Simulation summary

| Compound | Space group | Functional | Result |
|---|---|---|---|
| BaGaGe | P-6m2, #187 | MACE-MPA-0 (machine-learned potential) | cell volume 84.26 Å³; number of formula units Z 1 |
| CdS (cadmium sulfide) | P4<sub>2</sub>/mnm, #136 | GAM | volume of the conventional unit cell (Z = 4) 226.3 Å³ |
| MnFe<sub>3</sub>Pt<sub>2</sub>Co<sub>2</sub> | Amm2, #38 | GGA-PBEsol | cell volume V (16 atoms) 197.8 Å³; volume per atom 12.36 Å³ |
| V<sub>2</sub>Co<sub>3</sub> | I4/mmm, #139 | r²SCAN+rVV10 | unit cell volume (10 atoms) 113.3 Å³ |
| Ag<sub>12</sub>In<sub>3</sub>Au | Im-3m, #229 | PET-OMAD-S (machine-learned potential) | conventional cell volume (Z = 2) 558.0 Å³ |
| Cs3RhClF5 | Cm | HSE06 hybrid DFT | cell volume V 578.1 Å³; number of formula units Z 2 |
| LaYCu<sub>2</sub>S<sub>2</sub>Te<sub>2</sub> | Pc, #7 | vdW-DF3-opt1 | unit cell volume (Z = 2) 352.5 Å³ |
| LiNi<sub>6</sub>Si<sub>4</sub> | P-6m2, #187 | r2SCAN meta-GGA | unit cell volume 130.6 Å³; number of formula units Z 1; volume per atom 11.87 Å³ |
| LaFeTeO6 | P312 | r²SCAN+U | conventional cell volume (Z = 1) 122.6 Å³ |
| IrMoO<sub>5</sub> | Amm2, #38 | MACE-MPA-0 (machine-learned potential) | unit cell volume 190.7 Å³; number of atoms in the cell 14; volume per atom 13.62 Å³ |
| ScCoC<sub>2</sub> | P4/nmm, #129 | GGA-PBEsol | unit cell volume 78.59 Å³; number of atoms in the cell 8; volume per atom 9.823 Å³ |
| Bi<sub>4</sub>O<sub>5</sub>I<sub>2</sub> | P2<sub>1</sub>, #4 | r2SCAN meta-GGA | unit cell volume 974.6 Å³; number of formula units Z 4; volume per atom 22.15 Å³ |
| B20 manganese monosilicide | - | GGA-PBEsol | unit-cell volume (Z = 4) 89.36 Å³ |
| HfNbCSb | P6<sub>3</sub>mc, #186 | GGA-PBEsol | unit cell volume 129.7 Å³; number of atoms in the cell 8 |
| BP | Fmm2 | r²SCAN+rVV10 | unit-cell volume 134.0 Å³; number of atoms in the cell 8; volume per atom 16.75 Å³ |
| Ba<sub>2</sub>NiAgAs<sub>2</sub> | P-6m2, #187 | GGA-PBEsol | volume of the conventional unit cell (6 atoms) 150.6 Å³; volume per atom 25.09 Å³ |